{"compound": "P63/mmc C(0001) on R-3 CaPdF6(01-12)", "method": "r2SCAN+rVV10", "shortest nearest-neighbor distance across the interface [Å]": 2.56, "interface dipole Δ [eV]": -2.12}
{"compound": "K3 O3 S1 V1", "space_group": "P2₁/m, monoclinic", "system": "holes in the valence band", "method": "r2SCAN + spin-orbit coupling", "remark": "The holes are so heavy that they may hop rather than move in bands, which the calculation assumes", "S at carrier concentration 1e+18 cm⁻³ and T = 900 K [μV K⁻¹]": 818, "S at carrier concentration 1e+19 cm⁻³ and T = 900 K [μV K⁻¹]": 619, "S at carrier concentration 1e+20 cm⁻³ and T = 900 K [μV K⁻¹]": 421, "S at carrier concentration 1e+21 cm⁻³ and T = 900 K [μV K⁻¹]": 219}
{"compound": "Nb3 O24 P6 W1", "space_group": "R3, rhombohedral", "method": "r2SCAN+U", "hole effective density of states (Nv) at 300 K [cm⁻³]": 1.3e+21, "ΔE to next VB (same spin) [eV]": 0.00, "splitting between the highest spin-up and highest spin-down valence states [eV]": 2.65}
{"compound": "As1 H1 O5 Te1", "space_group": "P2₁/c, monoclinic", "method": "r2SCAN+rVV10", "C46 [GPa]": -3.0}